Calculated properties

vdW-DF3-opt1 gives Pd2CuZn (Cmmm, no. 65) a theoretical E_gap of 0.00 eV.
r²SCAN+rVV10 predicts that monolayer Bi2Te3 on Ag(110) has an unrelaxed W_sep of 0.848 J/m2, an equilibrium interlayer distance d_eq of 2.37 Å and a WF of the contact of 4.18 eV.